Simulation summary

| compound | space group | theory | result |
|---|---|---|---|
| orthorhombic HfCoAs | Pnma | r²SCAN | DOS(EF) (with SOC) 0.10 per eV per atom |
| Yb4Ni6Al23 | C2/m | r²SCAN | DOS(EF) (with SOC) 0.57 per eV per atom |
| NbPt2Be | P4/mmm | r²SCAN | DOS(EF) (with SOC) 0.36 per eV per atom; cohesion energy calculated with SO coupling 5.88 eV atom⁻¹ |
| La2MgPt3Ga4 | P-4m2 | r²SCAN | DOS(EF) (with SOC) 0.53 per eV per atom |
| cubic MgCuAuGa | F-43m | r²SCAN | DOS(EF) (with SOC) 0.20 per eV per atom |
| Sc3HfCu2 | P4/mmm | r²SCAN | DOS(EF) (with SOC) 0.75 per eV per atom; cohesion energy calculated with SO coupling 4.46 eV atom⁻¹ |
| Rh2HfGa | Fm-3m | r²SCAN | DOS(EF) (with SOC) 0.83 per eV per atom |
| Y2WIr3 | P63/mmc | r²SCAN | DOS(EF) (with SOC) 0.75 per eV per atom; cohesion energy calculated with SO coupling 6.57 eV atom⁻¹ |
| orthorhombic LaIn2Bi2 | Cmcm | r2SCAN+rVV10 | DOS(EF) (with SOC) 0.46 per eV per atom |
| MoPt2Zn | P4/mmm | r²SCAN | DOS(EF) (with SOC) 0.47 per eV per atom |
| trigonal Sr3Ni2Cu2Sb4 | P-3m1 | r2SCAN+rVV10 | DOS(EF) (with SOC) 0.49 per eV per atom |
| monoclinic VMoTe4 | Cm | r2SCAN+rVV10 | DOS(EF) (with SOC) 0.34 per eV per atom |
| 1T-TaSe2 | P-3m1 | r2SCAN+rVV10 | DOS(EF) (with SOC) 0.54 per eV per atom |
| trigonal YMgIr2Ga2 | P-3m1 | r²SCAN | DOS(EF) (with SOC) 0.21 per eV per atom |
| tetragonal Hf3TaRu4 | P4/mmm | r²SCAN | DOS(EF) (with SOC) 0.44 per eV per atom; cohesion energy calculated with SO coupling 6.99 eV atom⁻¹ |
| tetragonal Sc4Ir3Al | P4/mmm | r²SCAN | DOS(EF) (with SOC) 0.31 per eV per atom; cohesion energy calculated with SO coupling 5.79 eV atom⁻¹ |
| Sr2PtZn | R3m | r2SCAN+rVV10 | DOS(EF) (with SOC) 0.53 per eV per atom |
| tetragonal Ba2AuGa4Ge3 | P-4m2 | r²SCAN | DOS(EF) (with SOC) 0.34 per eV per atom |
| monoclinic IrV2S4 | C2/m | r²SCAN | DOS(EF) (with SOC) 0.24 per eV per atom; cohesion energy calculated with SO coupling 4.86 eV atom⁻¹ |
| orthorhombic La3Pd4Sn4 | Immm | r²SCAN | DOS(EF) (with SOC) 0.63 per eV per atom |
| rhombohedral Ag2MnAuBr6 | R3 | r2SCAN+U+rVV10 | DOS(EF) (with SOC) 0.68 per eV per atom |
| orthorhombic La2Ni8Sb | Amm2 | r²SCAN | DOS(EF) (with SOC) 0.71 per eV per atom |
| rhombohedral BaPdAu2 | R-3m | r²SCAN | DOS(EF) (with SOC) 0.53 per eV per atom |
| monoclinic BaPt2Al2 | P2_1/c | r²SCAN | DOS(EF) (with SOC) 0.39 per eV per atom |
| monoclinic MnAu2Zn2 | C2/m | r²SCAN | DOS(EF) (with SOC) 0.23 per eV per atom |
| monoclinic CsTi5Te8 | C2/m | r2SCAN+rVV10 | DOS(EF) (with SOC) 0.37 per eV per atom |
| orthorhombic K2Ag2Au | Immm | r²SCAN | DOS(EF) (with SOC) 0.23 per eV per atom |
| orthorhombic Sc2Pt4SnSi | Amm2 | r²SCAN | DOS(EF) (with SOC) 0.26 per eV per atom |
| orthorhombic Nb3WRe | Cmcm | r²SCAN | DOS(EF) (with SOC) 0.54 per eV per atom |
| Ba2AgAu3Ga4 | P-4m2 | r²SCAN | DOS(EF) (with SOC) 0.53 per eV per atom |
| orthorhombic Ti2VAu | Ama2 | r²SCAN | DOS(EF) (with SOC) 0.63 per eV per atom |
| monoclinic Ti6Ir5Pt | C2/m | r²SCAN | DOS(EF) (with SOC) 0.61 per eV per atom; cohesion energy calculated with SO coupling 6.35 eV atom⁻¹ |